Simulation summary

Formula & Space group & Functional & Remark & Result \\
\hline
MgBeSn2As4 & I-4 & rSCAN & - & unit cell volume 396.7 Å³; number of atoms in the cell 16; volume per atom 24.79 Å³ \\
Sr$_2$FeRuO$_6$ & Fm$\bar{3}$m & DFT-PBEsol & doubtful & cell volume V 462.4 Å³; number of formula units Z 4 \\
LaLuV$_2$O$_8$ & I$\bar{4}$m2 & DFT-HSE06 & - & unit cell volume (Z = 2) 335.0 Å³; volume per atom 13.96 Å³ \\
AlB3Sb4 & R3m & DFT-r2SCAN & - & conventional cell volume (hexagonal axes, Z = 3) 498.3 Å³ \\
GeBiSe$_3$ & R$\bar{3}$ & HSE06+D3(BJ) & - & cell volume (hexagonal axes, 30 atoms) 784.4 Å³ \\
LiNbS2 & P-6m2 & PET-OMat-S (machine-learned potential) & - & unit-cell volume 65.78 Å³; number of formula units Z 1; volume per atom 16.45 Å³ \\
Ge2Ir2O3 & P-1 & DFT-r2SCAN & - & conventional cell volume 398.4 Å³; number of formula units Z 4 \\
BaAgSb & P6$_3$/mmc & SOGGA & - & unit-cell volume (Z = 2) 179.2 Å³; volume per atom 29.87 Å³ \\
AgAuSb & P4/nmm & DFT (LDA) & - & unit-cell volume (Z = 2) 130.1 Å³ \\
Ag$_{14}$MnAu & P$\bar{1}$ & PET-OMat-S (machine-learned potential) & - & unit cell volume (16 atoms) 283.2 Å³ \\
HfPd$_2$In & P4/mmm & DFT-PBEsol & - & volume of the unit cell 70.94 Å³; number of formula units Z 1; volume per atom 17.74 Å³ \\
WTi$_2$VC$_4$ & C2/m & PET-OMAD-S (machine-learned potential) & - & volume of the conventional unit cell 154.6 Å³; number of formula units Z 2 \\